Calculated properties

rhombohedral InGaAsBi (space group R3m, No. 160); PET-OMAD-S (machine-learned potential); unit cell volume (hexagonal axes) 1436 Å³; number of formula units Z 12; volume per atom 29.91 Å³
tetragonal CaPdPtGe₂ (space group P4/nmm, No. 129); PBEsol; unit cell volume 185.2 Å³; number of atoms in the cell 10
trigonal CsKSF₆ (space group P312, No. 149); PBEsol; unit cell volume 191.4 Å³; number of formula units Z 1; volume per atom 21.27 Å³
Ag6Cr2O8BrCl (space group P4mm); PET-OMat-S (machine-learned potential); unit cell volume 302.9 Å³; number of formula units Z 1; volume per atom 16.83 Å³
cubic HfZrZn₆ (space group Fm3̄m, No. 225); r2SCAN; unit cell volume 518.1 Å³; number of atoms in the cell 32; volume per atom 16.19 Å³
tetragonal DyCo₂Si₂ (space group I4/mmm, No. 139); r2SCAN; unit cell volume (Z = 2) 143.9 Å³
trigonal Ba₈Pt₇HfTe₈O₄₈ (space group P312, No. 149); r²SCANh; unit cell volume (Z = 1) 1110 Å³; volume per atom 15.42 Å³
InAl2P2As (space group P3m1); MACE-MPA-0 (machine-learned potential); unit cell volume 140.2 Å³; number of atoms in the cell 6